Calculated properties

formula, space group, method, result
HfFeAl₅, "P4/mmm, #123", r2SCAN meta-GGA, unit cell volume (Z = 1) 111.7 Å³
AlB₇P₈, "Imm2, #44", PBE+D3(BJ), unit cell volume (Z = 2) 522.7 Å³; volume per atom 16.33 Å³
Ru5Cu2Ni, R-3m, r2SCAN meta-GGA, "unit cell volume (hexagonal axes, 24 atoms) 310.2 Å³"
CuAgSe₄O₁₀, "P1̄, #2", r2SCAN+D3(BJ), volume of the unit cell (16 atoms) 232.6 Å³
Fr2RbV3F12, R-3, r2SCAN+U, unit cell volume (hexagonal axes) 945.0 Å³; number of formula units Z 3
K₂NaScF₆, "I4/mmm, #139", DFT (PBE), unit cell volume 317.8 Å³; number of atoms in the cell 20
Rb13Fe4O17, P1, HSE06 hybrid DFT, unit cell volume 707.9 Å³; number of formula units Z 1
Sr₂BiFeO₆, "P2₁/c, #14", r2SCAN+U, unit cell volume (Z = 2) 265.2 Å³
W₃TaSi₅, "Cm, #8", optB88-vdW, conventional cell volume (18 atoms) 266.9 Å³; volume per atom 14.83 Å³
Y₄CoNi₃Ga₈, "Cm, #8", SevenNet-l3i5 (machine-learned potential), volume of the conventional unit cell (Z = 2) 557.6 Å³; volume per atom 17.43 Å³
Ba₃Y₂O₆, "I4/mmm, #139", DFT (PBEsol), volume of the conventional unit cell 402.9 Å³; number of formula units Z 2
KBrCl₂, "R3̄m, #166", PET-MAD-S 1.6 (machine-learned potential), "cell volume V (hexagonal axes, 12 atoms) 347.2 Å³"
ZrAl₂Si, "I4/mmm, #139", r2SCAN meta-GGA, unit cell volume 133.3 Å³; number of formula units Z 2
Cd₂MgTe₃, "I4̄m2, #119", r2SCAN meta-GGA, unit cell volume (Z = 2) 417.4 Å³
Chevrel-phase TlMo₆S₈, -, r2SCAN meta-GGA, volume of the conventional unit cell (hexagonal axes) 881.5 Å³; number of formula units Z 3; volume per atom 19.59 Å³
spinel CdFe2O4, Fd-3m, AM05, unit cell volume (56 atoms) 647.9 Å³
YNiAl₂, "Cmcm, #63", r2SCAN meta-GGA, conventional cell volume (Z = 4) 283.7 Å³
SnO2, P3221, LAK, conventional cell volume (Z = 3) 153.5 Å³
Nb₆IrPt, "Pm3̄, #200", r2SCAN meta-GGA, conventional cell volume 137.1 Å³; number of formula units Z 1
La₃PSe₂, "C2/m, #12", HSEsol, unit cell volume 326.3 Å³; number of formula units Z 2; volume per atom 27.19 Å³
KSr₃GeCl₃, "I4₁32, #214", HSEsol, cell volume (64 atoms) 1976 Å³
TiFeCoGa, F-43m, DFT (PBEsol), unit-cell volume 188.1 Å³; number of formula units Z 4
W₃RuS₄, "P1̄, #2", r2SCAN meta-GGA, cell volume V (Z = 2) 258.8 Å³; volume per atom 16.18 Å³
Pa₂UTa₃C₆, "P6₃/mcm, #193", r2SCAN meta-GGA, conventional cell volume 317.8 Å³; number of atoms in the cell 24
Ga₄Al₃PAs₆, "R3m, #160", r2SCAN meta-GGA, unit cell volume (hexagonal axes) 943.1 Å³; number of formula units Z 3
Fe₂Co₄InAl, "R3̄m, #166", DFT (PBEsol), unit cell volume (hexagonal axes) 286.5 Å³; number of formula units Z 3
ZrV₂O₇, "R3̄m, #166", r2SCAN+U, volume of the conventional unit cell (hexagonal axes) 595.2 Å³; number of atoms in the cell 30
HfZrTi2O8, Amm2, r2SCAN meta-GGA, unit cell volume 251.7 Å³; number of atoms in the cell 24
BaAc₃Co₃NiC₈, "P4₁, #76", r2SCAN+rVV10, unit cell volume 937.0 Å³; number of atoms in the cell 64
beta-In₂Se₃, "R3̄m, #166", DFT-LDA, unit cell volume (hexagonal axes) 365.8 Å³; number of formula units Z 3
ordered Zr₀.₇₅Hf₀.₂₅N, "Pmm2, #25", r2SCAN meta-GGA, unit cell volume 95.56 Å³; number of atoms in the cell 8
HfNiGe, "F4̄3m, #216", r2SCAN meta-GGA, conventional cell volume (Z = 4) 197.0 Å³